DFT results

| Crystal | Space group | Case | Functional | Result |
|---|---|---|---|---|
| F-43m AlSb(110) on Pbam Pb3O4(100) | - | - | r²SCAN+rVV10 with HSE06 band edges | valence offset (film less substrate) 1.23 eV; conduction offset (film less substrate) 1.04 eV |
| tetragonal AgBSe$_2$ | I$\bar{4}$2d | $\mathrm{Vac_{Ag}}$, growth conditions most conducive to defect formation | r²SCAN with HSE06 band edges | formation energy with Fermi level in mid gap -0.75 eV |
| monoclinic Ba$_6$Bi$_2$SbP | P2$_1$/c | - | HSE06 | calculated band gap 1.14 eV |
| cubic Rb$_4$AgZn$_3$F$_{12}$ | Im$\bar{3}$m | - | r2SCAN | absorption of a small sphere in water (400 to 700 nm) 3.5 μm²/μm³; absorption of a small sphere in water (700 to 1350 nm) 3.8 μm²/μm³ |
| orthorhombic RhZn$_5$ | Cmmm | - | r2SCAN | formation energy -0.25 eV/atom |
| orthorhombic SrYNi$_2$Ge$_4$ | Amm2 | - | r2SCAN | resistivity times mean free path along worst axis 29.1 ×10⁻¹⁶ Ω m² |
| triclinic titanium azide trichloride | P$\bar{1}$ | - | r²SCAN+rVV10 | electron density of states mass 11 m_e; effective density of conduction states at 300 K 8.9e+20 per cm³; distance to the next conduction band 0.03 eV; hole mass 6.1 m_e; hole density of states mass 9.3 m_e; effective density of valence states at 300 K 7.2e+20 per cm³ |
| monoclinic CmPN$_3$ | P2$_1$ | - | r2SCAN | states at the Fermi level 0.19 per eV per atom |
| monoclinic C$_9$H$_{11}$MnN$_9$O$_2$ | C2/c | - | r²SCAN+rVV10 | shear modulus 7.3 GPa; Young's modulus 19.2 GPa; Poisson ratio 0.32; density 1.80 g/cm³; hydrostatic bulk modulus 17.2 GPa; universal anisotropy index 2.7 |
| monoclinic Ba$_4$GaO | P2$_1$/m | - | r2SCAN | density 4.23 g/cm³; energy above competing phases 37 meV/atom; cohesive energy 3.36 eV/atom; states at Fermi level 0.17 per eV per atom |
| trigonal HfTiVN$_3$ | P3m1 | ε$_{biax}$ = +1.6% in the (0001) plane, all other strains zero | HSE06 | density of states within about 0.2 eV of the Fermi level 0.374 states/eV per atom; energy relative to the unstrained cell 9.850 meV/atom; mean in-plane stress, positive in tension 9.470 GPa |
| tetragonal Zr$_2$GeSbTe$_2$ | P$\bar{4}$m2 | - | r²SCAN+D3(BJ) | density of states within about 0.2 eV of the Fermi level 0.319 states/eV per atom |